Computed values

LDA gives FeRuGa6 (space group Pmn21, no. 31) (remark: doubtful: it includes the strain energy of another functional's geometry) a formation energy of -0.3 eV per atom.

r2SCAN+U gives Ni2ScGeO6 (space group P1) a formation energy of -2.0 eV per atom.

WC predicts that La4YSi2O12 (space group Cm, no. 8) (remark: doubtful: it includes the strain energy of another functional's geometry) has a formation energy of -3.2 eV per atom.

r²SCAN gives Rb3BAs2 (space group C2/c, no. 15) a formation energy of -0.5 eV per atom.

HSE06 gives TiGeSi (space group Fdd2, no. 43) a formation energy of -0.5 eV per atom.

r2SCAN+rVV10 predicts that Na2Cu(C5O5)2·6H2O (space group P-1, no. 2) has a formation energy of -1.0 eV per atom.

PET-OMat-S (machine-learned potential) predicts that SrYIr4 (space group F-43m) has a formation energy of -0.5 eV per atom.

r²SCAN predicts that Mo5SiB2 (space group I4/mcm) has a formation energy of -0.4 eV per atom.